When Cs2TiTeO6 (Fm-3m) is calculated with mBJ, the strong-absorption edge at α = 10 × 10⁴ cm⁻¹ is 2.558 eV, the power reflection coefficient at 589 nm is 22.66 %, the refractive index at 589 nm is 2.803, the extinction coefficient k at 589 nm is 0.185, the refractive index at 193 nm is 1.838 and the extinction coefficient k at 193 nm is 0.934.
We ran r2SCAN-L on SrSnH₆ (R3̄) and found that its strong-absorption edge at α = 10 × 10⁴ cm⁻¹ is 3.287 eV, its power reflection coefficient at 589 nm is 17.34 %, its refractive index at 589 nm is 2.427, its extinction coefficient k at 589 nm is 0.000, its refractive index at 193 nm is 1.849 and its extinction coefficient k at 193 nm is 1.730.